{"formula": "ilmenite-type magnesium titanate", "xc": "optB88-vdW", "unit cell volume (hexagonal axes, Z = 6) [Å³]": 311.4}
{"formula": "orthorhombic intermetallic VMoPtNi", "sg": "Pmmm", "xc": "HSE", "unit cell volume [Å³]": 53.12, "number of formula units Z": 1}
{"formula": "monoclinic lanthanum copper molybdenum oxide La4Cu3MoO12", "sg": "P21/m", "xc": "r2SCAN+U", "unit cell volume (40 atoms) [Å³]": 597.6, "volume per atom [Å³]": 14.94}
{"formula": "tetragonal Sn4HgSeTe4", "sg": "I4mm", "xc": "GGA-PBEsol", "unit cell volume [Å³]": 587.6, "number of atoms in the cell": 20}
{"formula": "trigonal vanadium pentoxide", "sg": "P-3m1", "xc": "r²SCAN", "unit cell volume (7 atoms) [Å³]": 134.3}
{"formula": "rhombohedral sodium cerium selenide NaCeSe2", "sg": "R-3m", "xc": "GGA-PBE", "unit cell volume (hexagonal axes) [Å³]": 338.9, "number of atoms in the cell": 12}
{"formula": "orthorhombic tungsten ruthenium boride W3RuB2", "sg": "Fmm2", "xc": "r²SCAN", "unit cell volume (24 atoms) [Å³]": 285.8, "volume per atom [Å³]": 11.91}
{"formula": "rhombohedral indium aluminum oxide In3AlO6", "sg": "R3", "xc": "GGA-PBEsol", "unit cell volume (hexagonal axes) [Å³]": 347.0, "number of formula units Z": 3}
{"formula": "tetragonal intermetallic LaIn2Sn", "sg": "P4/mmm", "xc": "PET-MAD-S 1.6 (machine-learned potential)", "unit cell volume [Å³]": 106.6, "number of formula units Z": 1, "volume per atom [Å³]": 26.66}
{"formula": "CsCl-type ZrCu", "xc": "EAM (force field)", "unit cell volume (2 atoms) [Å³]": 32.47}
{"formula": "hexagonal lithium barium bismuth arsenide Li2Ba2BiAs", "sg": "P-6m2", "xc": "PET-OMat-S+D3(BJ) (machine-learned potential)", "unit cell volume [Å³]": 175.9, "number of atoms in the cell": 6}
{"formula": "monoclinic sodium nickel aluminum oxide NaNiAlO4", "sg": "P2/m", "xc": "r2SCAN+rVV10", "unit cell volume [Å³]": 132.6, "number of atoms in the cell": 14}